Q: What does r²SCAN give for AgAl6Zn5 (Cmmm, #65)?
A: The silver 4d density of states at the Fermi energy per eV per silver atom is 0.066, the zinc 3d density of states at the Fermi energy per eV per zinc atom is 0.013 and the aluminum 3p density of states at the Fermi energy per eV per aluminum atom is 0.28.

Task: estimate the HSE06 result for CsCuRhBr6 (C2).
Answer: theoretical minimum direct band gap 1.86 eV

Q: What does r²SCAN+rVV10 give for amorphous Zn40In34Sn26 oxide (remark: a learned potential made the glass; this method failed its lab check; its conductivities tend to be low)?
A: The AF thermal conductivity at 600 K is 0.884 W m⁻¹ K⁻¹.

Q: What does HSE06 give for Ca2OSnSr (P4/mmm, #123)?
A: The E_form is -1.61 eV per atom.

Task: estimate the r²SCAN+rVV10 result for tetragonal dititanium nitride (110) with a cubic titanium nitride (100) overlayer.
Answer: ideal work of separation (W_sep) 3.44 J/m², closest atomic contact across the interface 1.95 Å and contact potential difference Φ(TiN) − Φ(Ti2N) -0.550 eV

Q: What does r²SCAN give for Cs2O4SnSr (I-4, #82)?
A: The m_e* (∥ ab) is 0.44 mₑ and the electron effective mass along c is 0.43 mₑ.

Q: What does HSE06 give for TiRh5 (Cmmm) (-1% uniaxial strain along [001])?
A: The cell volume per atom is 13.7 Å³/atom.

Task: estimate the HSE06 result for the Ba2InO6Ru(0001) surface (P-3m1, #164) (top layer a half-occupied layer of In, then 3 O, from the bulk band edges).
Answer: CBM depth below vacuum 2.91 eV

Q: What does r²SCAN give for Ga2Pd7Sr3 (R-3m, #166)?
A: The interband contribution to ε_2 at 0.5 eV is 68, the interband contribution to ε_2 at 0.75 eV is 49, the interband contribution to ε_2 at 1 eV is 32, the interband contribution to ε_2 at 1.25 eV is 23, the interband contribution to ε_2 at 1.5 eV is 20 and the interband contribution to ε_2 at 2 eV is 18.

Task: estimate the r²SCAN+rVV10 result for orthorhombic perovskite SrNbO3(010) with a tetragonal zirconium trialuminide (001) overlayer.
Answer: ideal work of separation (W_sep) 2.60 J/m², closest atomic contact across the interface 2.01 Å and contact potential difference Φ(ZrAl3) − Φ(SrNbO3) 2.29 eV

Q: What does r²SCAN+rVV10 give for Br7Cd3Cs (C2/m, #12)?
A: The effective mass of electrons is 0.34 mₑ.

Q: What does r²SCAN give for O4V2Zn (I41/amd, #141)?
A: The magnetic moment is 0.00 μ_B/atom.

Task: estimate the r²SCAN+rVV10 with HSE06 band edges result for the Y_Th defect in K2S2SeTh (C2/m, #12).
Answer: zero-phonon line for electron capture in charge state 0 2.60 eV, d_FC (electron capture, initial charge state 0) 0.98 eV, average phonon energy for electron capture in charge state 0 18 meV, Huang–Rhys factor S (lower bound, electron capture, q = 0) 54.8, configuration-coordinate crossing-point barrier for electron capture by the 0 charge state 0.67 eV and PL peak position for radiative electron capture by the 0 charge state 1.62 eV

Task: estimate the r²SCAN result for Ga4LaPt (Cmcm, #63).
Answer: lanthanum 5d density of states at the Fermi energy per eV per lanthanum atom 0.33, lanthanum 4f density of states at the Fermi energy per eV per lanthanum atom 0.11, platinum 5d density of states at the Fermi energy per eV per platinum atom 0.15, gallium 4s density of states at the Fermi energy per eV per gallium atom 0.044 and gallium 4p density of states at the Fermi energy per eV per gallium atom 0.21

Task: estimate the r²SCAN result for Cr2S4V (Cm, #8).
Answer: maximum integrated spin magnetization within an atomic sphere 2.68 Bohr magnetons

Task: estimate the r²SCAN result for the Ge2Ni3Sc(10-14) surface (P63/mmc, #194) (spin-restricted).
Answer: E_vac − E_F 4.37 eV

Task: estimate the r²SCAN+rVV10 result for BiNiTi (Pmma, #51).
Answer: electronic DOS at the Fermi energy 0.57 per eV per atom

Task: estimate the r²SCAN+rVV10 shifted to the HSE06 gap result for Zn(HSeO3)2·2H2O (P21/c, #14).
Answer: direct absorption onset at α = 1 μm⁻¹ 5.99 eV, theoretical absorption threshold measured from the band-gap energy 0.09 eV, direct absorption onset at α = 10 μm⁻¹ 6.23 eV, direct absorption coefficient at 589 nm 0.00 per μm and ideal solar conversion efficiency of a 0.5 micron thick PV cell without phonon-assisted absorption 0.0 %

Task: estimate the HSE06 result for a random alloy of Ge0.119Ti0.881O2 (P42/mnm).
Answer: theoretical VBM–CBM gap 3.43 eV

Task: estimate the MACE-MPA-0 (machine-learned potential) result for Cd4GeO8Sn (C2/m, #12).
Answer: lowest ω_opt(Γ) (< 0 if imaginary) 67.73 1/cm

Q: What does r²SCAN+rVV10 give for P4/mmm TiAl(001) on P-1 HfZrO4(101) [baddeleyite (-101)] (remark: this method failed a lab check: work of separation)?
A: The ideal work of separation (W_sep) is 2.38 J/m².

Task: estimate the r²SCAN+rVV10 result for Pt3Sn(111) on SrO(001) (rock salt structure) (remark: this method failed a lab check: a work of adhesion's change between two substrates).
Answer: separation work 1.23 J/m², work of adhesion (capped at twice the metal surface energy) 1.23 J/m² and θ_c 106 °

Task: estimate the r²SCAN result for MnRhV6 (Amm2, #38).
Answer: plasma frequency ω_p 4.06 eV, root-mean-square Fermi velocity 3.85 ×10⁵ m/s, interconnect figure of merit ρλ 13.0 ×10⁻¹⁶ Ω m², minimum plasma frequency 3.59 eV, ħω_p (max) 4.40 eV and resistivity scaling figure of merit ρλ for the best axis 11.7 ×10⁻¹⁶ Ω m²

Q: What does HSE06 + spin-orbit coupling give for mobile electrons in La2O7Sn2 (Fd-3m, #227)?
A: The thermopower at 300 K for a doping level of 1e+18 cm⁻³ is -357 μV K⁻¹, the thermopower at 300 K for a doping level of 1e+19 cm⁻³ is -172 μV K⁻¹ and the thermopower at 300 K for a doping level of 1e+20 cm⁻³ is -49 μV K⁻¹.